Computed values

With DFT-r2SCAN, we obtain for the (110) GeIr surface (space group Pnma) (7.5 Å film) a density of states within about 0.2 eV of the Fermi level of 0.495 states/eV per atom.
With r2SCAN+rVV10, we obtain for CaLa2NZn (space group P4/mmm) a states at the Fermi level of 0.79 per eV per atom.
With DFT-r2SCAN, we obtain for La7Ni2Te2 (space group Imm2) a magnetic moment of 0.00 μB/atom.
With r2SCAN+U, we obtain for Cs3NpO2Cl4 (space group C2/c) an other spins edge below the valence band top of 1.08 eV and an other spins edge above the conduction band bottom of 0.18 eV.